Simulation summary

## Zn$_{3}$SeS$_{2}$ (space group Cc), hole transport
HSE06 + spin-orbit coupling results
maximum power factor per unit relaxation time (PF/τ) for Seebeck magnitudes ≥ 100 μV/K at 300 K: 10 ×10¹⁰ W/(m K² s)

## magnesium metastannate (space group I4/mcm), electrons in the conduction band
r²SCAN + spin-orbit coupling results
peak thermoelectric power factor per relaxation time at 300 K: 2.1 ×10¹⁰ W/(m K² s)
peak thermoelectric power factor per relaxation time at 600 K: 5.8 ×10¹⁰ W/(m K² s)
peak thermoelectric power factor per relaxation time at 900 K: 11 ×10¹⁰ W/(m K² s)

## calcium magnesium dioxide (space group Pnma), hole transport
HSE06 + spin-orbit coupling results
peak thermoelectric power factor per relaxation time at 300 K: 25 ×10¹⁰ W/(m K² s)
peak thermoelectric power factor per relaxation time at 600 K: 58 ×10¹⁰ W/(m K² s)
peak thermoelectric power factor per relaxation time at 900 K: 76 ×10¹⁰ W/(m K² s)

## ordered MgSn$_{0.5}$Si$_{0.5}$As$_{2}$ (space group I-4), electrons in the conduction band
r²SCAN + spin-orbit coupling results
maximum power factor per unit relaxation time (PF/τ) for Seebeck magnitudes ≥ 100 μV/K at 300 K: 8.4 ×10¹⁰ W/(m K² s)
maximum power factor per unit relaxation time (PF/τ) for Seebeck magnitudes ≥ 100 μV/K at 600 K: 35 ×10¹⁰ W/(m K² s)

## CaPdBN (space group P4/nmm), electrons
HSE06 + spin-orbit coupling results
maximum power factor per unit relaxation time (PF/τ) for Seebeck magnitudes ≥ 100 μV/K at 300 K: 16 ×10¹⁰ W/(m K² s)
maximum power factor per unit relaxation time (PF/τ) for Seebeck magnitudes ≥ 100 μV/K at 600 K: 62 ×10¹⁰ W/(m K² s)

## As2TeSe2 (space group R3m), electrons
r²SCAN + spin-orbit coupling results
remark: The undoped crystal's own electrons and holes change the coefficient by 10 μV/K or more up to 10¹⁸ per cm³ at 600 K and up to 10¹⁹ at 900 K, and the second set's often at heavier doping and lower temperature too. Those values hang on the gap, and on giving electrons and holes the same relaxation time. r2SCAN usually makes a gap too narrow. HSE06 gives these bands a gap of 0.69 eV
maximum power factor per unit relaxation time (PF/τ) for Seebeck magnitudes ≥ 100 μV/K at 300 K: 10 ×10¹⁰ W/(m K² s)
maximum power factor per unit relaxation time (PF/τ) for Seebeck magnitudes ≥ 100 μV/K at 600 K: 43 ×10¹⁰ W/(m K² s)

## BaCaSiS$_{4}$ (space group P2$_{1}$/m), electrons in the conduction band
r²SCAN + spin-orbit coupling results
peak thermoelectric power factor per relaxation time at 300 K: 4.2 ×10¹⁰ W/(m K² s)
peak thermoelectric power factor per relaxation time at 600 K: 12 ×10¹⁰ W/(m K² s)
peak thermoelectric power factor per relaxation time at 900 K: 23 ×10¹⁰ W/(m K² s)

## GeSbTe$_{3}$ (space group R-3), hole transport
r²SCAN + spin-orbit coupling results
remark: The undoped crystal's own electrons and holes change the coefficient by 10 μV/K or more up to 10¹⁸ per cm³ at 300 K, up to 10¹⁹ at 600 K and up to 10²⁰ at 900 K, and the second set's often at heavier doping and lower temperature too. Those values, of which some even have their sign reversed, hang on the gap, and on giving electrons and holes the same relaxation time. r2SCAN usually makes a gap too narrow. HSE06 gives these bands a gap of 0.34 eV
peak thermoelectric power factor per relaxation time at 300 K: 12 ×10¹⁰ W/(m K² s)
peak thermoelectric power factor per relaxation time at 600 K: 27 ×10¹⁰ W/(m K² s)
peak thermoelectric power factor per relaxation time at 900 K: 42 ×10¹⁰ W/(m K² s)

## CuInSiTe$_{4}$ (space group I-4), hole transport
HSE06 + spin-orbit coupling results
peak thermoelectric power factor per relaxation time at 300 K: 7.9 ×10¹⁰ W/(m K² s)
peak thermoelectric power factor per relaxation time at 600 K: 26 ×10¹⁰ W/(m K² s)
peak thermoelectric power factor per relaxation time at 900 K: 43 ×10¹⁰ W/(m K² s)

## CdSnAsP (space group Cc), hole transport
HSE06 + spin-orbit coupling results
peak thermoelectric power factor per relaxation time at 300 K: 8.1 ×10¹⁰ W/(m K² s)
peak thermoelectric power factor per relaxation time at 600 K: 29 ×10¹⁰ W/(m K² s)
peak thermoelectric power factor per relaxation time at 900 K: 56 ×10¹⁰ W/(m K² s)

## yttrium orthoniobate (space group P2/c), electrons in the conduction band
r²SCAN + spin-orbit coupling results
peak thermoelectric power factor per relaxation time at 300 K: 11 ×10¹⁰ W/(m K² s)
peak thermoelectric power factor per relaxation time at 600 K: 20 ×10¹⁰ W/(m K² s)
peak thermoelectric power factor per relaxation time at 900 K: 24 ×10¹⁰ W/(m K² s)

## AgScTe$_{2}$ (space group P-3m1), electrons in the conduction band
r²SCAN + spin-orbit coupling results
remark: The undoped crystal's own electrons and holes change the coefficient by 10 μV/K or more up to 10¹⁸ per cm³ at 300 K, up to 10²⁰ at 600 K and up to 10²⁰ at 900 K, and the second set's often at heavier doping and lower temperature too. Those values, of which some even have their sign reversed, hang on the gap, and on giving electrons and holes the same relaxation time. r2SCAN usually makes a gap too narrow. HSE06 gives these bands a gap of 0.52 eV
peak thermoelectric power factor per relaxation time at 300 K: 14 ×10¹⁰ W/(m K² s)
peak thermoelectric power factor per relaxation time at 600 K: 47 ×10¹⁰ W/(m K² s)
peak thermoelectric power factor per relaxation time at 900 K: 80 ×10¹⁰ W/(m K² s)